{"compound": "TiHfCP", "space_group": "P4/mmm", "method": "DFT-PBE", "density of states within about 0.2 eV of the Fermi level [states/eV per atom]": 0.382, "mean Fermi velocity [10⁵ m/s]": 5.788}
{"compound": "NaTlS2O6", "space_group": "R3m", "method": "a learned potential, harmonic, on a structure that the potential relaxed and DFT didn't", "lowest optical phonon at Γ (negative if imaginary) by a learned potential [cm⁻¹]": 57, "highest phonon at Γ without the LO shift by a learned potential [cm⁻¹]": 1260, "lowest phonon among the waves that double the cell (negative if imaginary) by a learned potential [cm⁻¹]": 35, "most imaginary phonon (negative, or 0 if there is none) by a learned potential [cm⁻¹]": 0, "top of the phonon spectrum by a learned potential [cm⁻¹]": 1319, "mean phonon frequency by a learned potential [cm⁻¹]": 442}